Calculated properties

We ran r2SCAN, static, by perturbation theory on triclinic InPS2Se2 (#1) and found that its maximum co-polarised NLO coefficient d in the static limit is 82.97 pm/V and its static powder d_eff is 42.12 pm/V.